First-principles data

## Fe₅CoNi₄ [P4/m, #83]
SevenNet-l3i5 (machine-learned potential) results
remark: doubtful: it relaxed to a cell whose proportions differ from the given one's by over 8%
unit cell volume: 113.2 Å³
number of atoms in the cell: 10

## BaCaNI [Pmm2, #25]
DFT-PBEsol results
unit cell volume (4 atoms): 129.8 Å³

## Cs₂HgF₆ [Fm-3m, #225]
DFT-PBEsol results
unit cell volume (36 atoms): 747.3 Å³

## Mo₄C₂H [Fd-3m, #227]
DFT-r2SCAN results
unit cell volume (Z = 8): 616.0 Å³

## SmNiIr [Imma, #74]
DFT-r2SCAN results
unit cell volume: 202.2 Å³
number of atoms in the cell: 12
volume per atom: 16.85 Å³

## Cd₃STe₂ [P3m1, #156]
PET-OMAD-S+D3(BJ) (machine-learned potential) results
unit cell volume: 178.6 Å³
number of formula units Z: 1

## MgCd₂SSe₂ [Imm2, #44]
DFT (LDA) results
unit cell volume (12 atoms): 309.8 Å³
volume per atom: 25.82 Å³

## LiAgRa₂F₆ [Fm-3m, #225]
r2SCAN+rVV10 results
unit cell volume: 604.8 Å³
number of atoms in the cell: 40

## Hf₄RuRh [P4/mmm, #123]
DFT-r2SCAN results
remark: doubtful
unit cell volume (Z = 1): 110.3 Å³

## TaAs [P6₃/mmc, #194]
DFT-PBE results
unit cell volume (4 atoms): 70.23 Å³

## SiGe [Pmm2, #25]
GFN1-xTB (tight binding) results
unit cell volume: 277.1 Å³
number of atoms in the cell: 12

## SrCoZnP [P4/nmm, #129]
MACE-MPA-0 (machine-learned potential) results
unit cell volume (Z = 2): 161.6 Å³
volume per atom: 20.20 Å³